Simulation summary

According to r²SCAN, GaSeBr7 [Pc] has a r2SCAN gap without SOC of 2.41 eV.

According to r²SCAN, ThSr2S4 [Pbam] has a r2SCAN gap without SOC of 2.98 eV.

According to r²SCAN, RbBrF6 [R-3] has a r2SCAN gap without SOC of 4.29 eV.

According to r²SCAN, RuNaRbO3 [C2/c] has a r2SCAN gap without SOC of 0.84 eV.